Calculated properties

Calculations on VMoNi (P4/nmm) with r²SCAN yield a mean Bader basin volume (V) of 10.1 Å³, a mean Bader basin volume (Mo) of 16.2 Å³ and a mean Bader basin volume (Ni) of 13.0 Å³.

Calculations on GaRhY (No. 62) with r²SCAN yield a mean Bader basin volume (Y) of 15.5 Å³, a mean Bader basin volume (Rh) of 23.6 Å³ and a mean Bader basin volume (Ga) of 17.7 Å³.